{"formula": "InGaAl₂Sb₂As₂", "sg": "Cm", "xc": "OFR2", "average DOS within approximately ±0.4 eV of the Fermi level [states/eV per atom]": 0.431}
{"formula": "CaAu₂Zn₂", "sg": "P4/nmm", "xc": "r2SCAN", "electronic density of states at the Fermi level N(E_F) [per eV per atom]": 0.36}
{"formula": "ZrNiRu₂B", "sg": "P4/mmm", "xc": "r2SCAN", "boron 2p occupation number per atom": 2.6, "occupied B 2p band center relative to the Fermi level [eV]": -4.70}
{"formula": "corundum-type Mg₄Nb₂O₉", "xc": "HSE06+BSE", "binding energy of the lowest Q = 0 exciton [eV]": 1.242, "photon energy of the first optically allowed exciton resonance [eV]": 4.341, "n_BSE(589 nm)": 2.014}
{"formula": "Ba5PdSe4", "sg": "I4/mmm", "xc": "r²SCAN+rVV10 shifted to the HSE06 gap", "n_∞": 2.74, "high-frequency dielectric constant": 7.49, "RI at 589 nm": 2.75, "static electronic birefringence": 0.386, "refractive-index anisotropy at 589 nm": 0.211, "energy at which direct absorption first reaches 1 per micrometre [eV]": 0.72}
{"formula": "Ca₂ScPd₄Sn₃", "sg": "P4̄m2", "xc": "r2SCAN", "absolute value of eQV_zz/h at the scandium nucleus [MHz]": 15.5, "Sc NQR frequency ν_NQR (highest line) [MHz]": 3.33}
{"formula": "KTaO3/Ca0.5Pb0.5HfO3 on KTaO3(001)", "xc": "a dielectric-dependent hybrid + spin-orbit coupling", "remark": "this method failed a lab check: barrier for electrons", "conduction band offset ΔE_c (positive if lower in KTaO₃) [eV]": 1.701}
{"formula": "Tl₂UO₂Cl₄", "sg": "C2/m", "xc": "r²SCAN+rVV10", "energy separation between the two highest valence bands [eV]": 0.08}
{"formula": "Ba2Y3Si2O8F5", "sg": "Pba2", "xc": "r2SCAN", "electron effective mass along a [m_0]": 0.57, "conduction-band effective mass along c [m_0]": 0.57, "effective electron mass in the b direction [m_0]": 0.63}
{"formula": "Ag₂PdO₂", "sg": "Immm", "case": "on the r2SCAN structure", "xc": "HSE06 with spin-orbit coupling", "calculated smallest direct band-gap energy E_g,dir [eV]": 2.25}
{"formula": "Mn₂VSbO₆", "sg": "P2₁/c", "xc": "r²SCAN+U", "√⟨u_a²⟩ of Sb at 298 K [Å]": 0.054, "root-mean-square displacement of antimony atoms along b at 298 K [Å]": 0.053, "√⟨u_c²⟩ of Sb at 298 K [Å]": 0.055, "√⟨u_a²⟩ of O at 298 K [Å]": 0.079, "root-mean-square displacement of oxygen atoms along b at 298 K [Å]": 0.080, "√⟨u_c²⟩ of O at 298 K [Å]": 0.082}
{"formula": "CsAgO (001)", "sg": "I4/mmm", "case": "CsAgO termination above CsAgO, from the bulk band edges", "xc": "HSE06", "valence band maximum below the vacuum level [eV]": 4.45}
{"formula": "Tl₄MgBr₆", "sg": "P4/mnc", "xc": "r²SCAN+rVV10", "mean Bader effective charge Q_B of Tl [e]": 0.67, "mean Bader effective charge Q_B of Mg [e]": 1.71, "mean Bader effective charge Q_B of Br [e]": -0.73}
{"formula": "KCa₃RhO₆", "sg": "R3̄c", "xc": "r2SCAN", "distance to the convex hull [meV/atom]": 72, "atomization energy per atom [eV/atom]": 4.90, "density [g/cm³]": 4.13}
{"formula": "PtS6F2", "sg": "C2/m", "case": "on the lattice of NiS6F2", "xc": "r²SCAN+rVV10", "calculated bandgap [eV]": 1.58}
{"formula": "cubic SrVO3", "sg": "Pm-3m", "case": "+6.75% shear strain between [110] and [001]", "xc": "r2SCAN", "mean NN distance [Å]": 2.067, "minimum first-shell distance around Sr [Å]": 2.651, "maximum first-shell Sr–neighbour separation r_max [Å]": 2.781}
{"formula": "ordered Sc₀.₁₂₅Al₀.₈₇₅N", "sg": "Cm", "xc": "r2SCAN", "density [g/cm³]": 3.30, "E_compound − E_competing phases [meV/atom]": 84, "atomization energy per atom [eV/atom]": 5.83}
{"formula": "L10 NiFe", "sg": "P4/mmm", "case": "Re substituting for Ni, 1 in 16", "xc": "BEEF-vdW", "remark": "doubtful: it includes the strain energy of another functional's geometry", "ΔE_sub [eV]": 0.96}
{"formula": "Rh₂ZnAl", "sg": "Fm3̄m", "case": "+1% uniaxial strain along [001]", "xc": "LDA", "lowest optical phonon frequency at Γ (imaginary shown as negative) [cm-1]": 199.5}
{"formula": "Ca₄CuP₃", "sg": "P6₃/mmc", "xc": "r²SCAN shifted to the HSE06 gap", "calculated absorption onset energy minus bandgap [eV]": 0.57, "energy at which direct absorption first reaches 10 per micrometre [eV]": 2.30, "coefficient of direct absorption for 589 nm light [per μm]": 4.9, "theoretical maximum power conversion efficiency of a 0.5 μm thick solar cell from direct absorption [%]": 16.2}
{"formula": "ScHfTi₄", "sg": "P6̄", "xc": "PBEsol", "calculated bandgap [eV]": 0.00}
{"formula": "Cu₃ZnFe₄O₁₂", "sg": "Im3̄", "xc": "r²SCAN+U", "principal EFG component V_zz at the Cu site [×10²¹ V/m²]": -12.5, "asymmetry parameter of the electric field gradient at Cu": 0.25, "absolute value of eQV_zz/h at the copper nucleus [MHz]": 66.7, "Cu NQR frequency ν_NQR (highest line) [MHz]": 33.7, "principal EFG component V_zz at the Zn site [×10²¹ V/m²]": -1.21, "asymmetry parameter of the electric field gradient at Zn": 0.00}
{"formula": "PdCrSnO₆", "sg": "P4₂nm", "xc": "r²SCAN and PBEsol+U", "remark": "signs depend on the cell's orientation", "piezoelectric modulus d15 [pC/N]": -6.2, "piezoelectric modulus d31 [pC/N]": -0.4, "piezoelectric modulus d33 [pC/N]": 0.5}
{"formula": "Ra3Ti3O8", "sg": "P-1", "xc": "HSE06", "maximum magnitude of the atomic-sphere moment μ(Ti) [μ_B]": 0.68}
{"formula": "LiVH₄P₄O₁₄", "sg": "P1̄", "xc": "r²SCAN+U+rVV10", "average QTAIM atomic volume of Li [Å³]": 4.2, "average QTAIM atomic volume of V [Å³]": 7.9, "average QTAIM atomic volume of H [Å³]": 1.2, "average QTAIM atomic volume of P [Å³]": 2.8, "average QTAIM atomic volume of O [Å³]": 15.8}
{"formula": "C16H14N4NiO6S4", "sg": "P-1", "xc": "r²SCAN+rVV10", "nitrogen 2p occupation number per atom": 3.0, "centroid of the occupied N 2p PDOS (E_VBM = 0) [eV]": -6.02, "hydrogen 1s occupation number per atom": 0.6, "centroid of the occupied H 1s PDOS (E_VBM = 0) [eV]": -7.31, "sulfur 3p occupation number per atom": 4.3, "centroid of the occupied S 3p PDOS (E_VBM = 0) [eV]": -2.95}
{"formula": "rock-salt LuTe", "sg": "Fm3̄m", "xc": "r²SCAN+rVV10", "ΔE_f [eV/atom]": -1.26}
{"formula": "K₄CuSb₃", "sg": "I2₁2₁2₁", "xc": "r2SCAN", "ΔE_f [eV/atom]": -0.46}
{"formula": "Ca₂Ag₅Ga₅", "sg": "Pmmm", "xc": "r2SCAN", "reflectance at a wavelength of 450 nm [%]": 59, "reflectance at a wavelength of 550 nm [%]": 59, "reflectance at a wavelength of 633 nm [%]": 62, "reflectance at a wavelength of 650 nm [%]": 64}
{"formula": "Ce2Fe2O3S2", "sg": "I4/mmm", "xc": "HSE06", "high-frequency dielectric constant": 5.93, "index of refraction": 2.44, "birefringence Δn": 0.141, "reflectance R (hν < E_g)": 0.175, "electronic polarisability [Å³ per formula unit]": 20.5}
{"formula": "Pd₂CuGa", "sg": "P4/mmm", "xc": "PBEsol", "ΔE_f [eV/atom]": -0.50}
{"formula": "strontium-intercalated graphite (SrC₆)", "xc": "r2SCAN", "visible light transmission (VLT) through a 10 nm film [%]": 80, "hyperbolic bandwidth [eV]": 0.93, "mean ε2 over 800–2500 nm (interband only, no Drude term)": 10}